Calculated properties

[r2SCAN meta-GGA] Ba2PdO4 (I4/mmm): unit cell volume = 218.0 Å³, number of formula units Z = 2, volume per atom = 15.57 Å³
[PET-OMat-S+D3(BJ) (machine-learned potential)] Hf3SiO8 (R-3): unit cell volume (hexagonal axes) = 371.9 Å³, number of formula units Z = 3, volume per atom = 10.33 Å³
[PET-OMat-S (machine-learned potential)] Cs2KScI6 (Fm-3m): unit cell volume = 1989 Å³, number of atoms in the cell = 40, volume per atom = 49.74 Å³
[r2SCAN meta-GGA] PtAuO2 (P2/m): unit cell volume (Z = 2) = 113.3 Å³
[r2SCAN+rVV10] Sn4Te3S (P2/c): unit cell volume = 488.2 Å³, number of atoms in the cell = 16, volume per atom = 30.51 Å³
[r2SCAN meta-GGA] CuRuO3 (Cmmm): unit cell volume (Z = 4) = 217.6 Å³
[PET-OMat-S (machine-learned potential)] Sn3Ge3Si4 (Imm2): unit cell volume = 514.8 Å³, number of formula units Z = 2
[vdW-DF3-opt2] L12 LuPt3 (Pm-3m): unit cell volume = 66.64 Å³, number of atoms in the cell = 4
[r2SCAN meta-GGA] Zr5Zn4Al (P4/mmm): unit cell volume (Z = 1) = 185.2 Å³, volume per atom = 18.52 Å³
[SCAN+rVV10] FeCo2Ni (P2/m): unit cell volume = 43.09 Å³, number of atoms in the cell = 4, volume per atom = 10.77 Å³
[HISS] Au3AlGa2O6 (C2/m): unit cell volume = 277.7 Å³, number of formula units Z = 2
[r2SCAN+U+rVV10] Rb2LiTiCl6 (C2/m): unit cell volume = 501.2 Å³, number of atoms in the cell = 20
[DFT (PBEsol)] matlockite-type SrFBr (P4/nmm): unit cell volume = 127.6 Å³, number of formula units Z = 2
[HSE06 hybrid DFT] V4W (R-3m): unit cell volume (hexagonal axes) = 203.9 Å³, number of formula units Z = 3
[DFT (PBEsol)] Cu12AlGe3 (Im-3m): unit cell volume (Z = 2) = 390.8 Å³
[r2SCAN+rVV10] Sc4Se5 (C2/m): unit cell volume (36 atoms) = 805.7 Å³
[r2SCAN meta-GGA] InAl2P3 (I-4m2): unit cell volume = 265.0 Å³, number of formula units Z = 2
[PET-OMat-S (machine-learned potential)] ZrNiAl-type ScRuSi: unit cell volume = 140.2 Å³, number of atoms in the cell = 9
[PET-OMat-S (machine-learned potential)] SrRuO3 (I4/mcm): unit cell volume = 248.4 Å³, number of atoms in the cell = 20
[r2SCAN+SOC] Rb4Br3I (Cmmm): unit cell volume (16 atoms) = 700.8 Å³
[r2SCAN meta-GGA] LaPtO (Cmcm): unit cell volume = 238.7 Å³, number of atoms in the cell = 12
[r2SCAN meta-GGA] MgMn (Pm-3m): unit cell volume = 35.56 Å³, number of atoms in the cell = 2
[r2SCAN+rVV10] SrSnP2Se6 (P2_1): unit cell volume (20 atoms) = 524.6 Å³
[BLYP] HfCuGa2 (P4/mmm): unit cell volume (Z = 1) = 67.63 Å³
[r2SCAN+rVV10] Ca2(O2)F2 (C2/m): unit cell volume = 154.6 Å³, number of atoms in the cell = 12
[DFT (PBEsol)] CaNiSe2 (Cmcm): unit cell volume (16 atoms) = 349.2 Å³, volume per atom = 21.83 Å³
[MACE-MPA-0 (machine-learned potential)] Zn4Hg4S4TeSe3 (P3m1): unit cell volume = 417.2 Å³, number of formula units Z = 1
[HSE06 hybrid DFT] YAu5 (F-43m): unit cell volume = 468.2 Å³, number of formula units Z = 4, volume per atom = 19.51 Å³
[DFT (PBEsol)] Sn2GeSi5 (Cm): unit cell volume = 376.9 Å³, number of formula units Z = 2
[r2SCAN meta-GGA] LaAuO3 (Pbcm): unit cell volume = 302.6 Å³, number of atoms in the cell = 20, volume per atom = 15.13 Å³
[vdW-DF2] cubic barium stannate: unit cell volume = 79.80 Å³, number of atoms in the cell = 5
[r2SCAN meta-GGA] Pd2Hg5 (P4/mbm): unit cell volume = 283.6 Å³, number of atoms in the cell = 14